According to r²SCAN, SrMg6Zn6 (space group Immm) has a colour parameter L* of 91, an a* value of 0.00, a CIELAB b* (+ yellow, − blue) of 0.00 and a CIELAB chroma C* of 1.

According to r²SCAN, Ta5NbSn2 (space group P-4m2) has a colour parameter L* of 79, an a* value of -1, a CIELAB b* (+ yellow, − blue) of 4 and a CIELAB chroma C* of 4.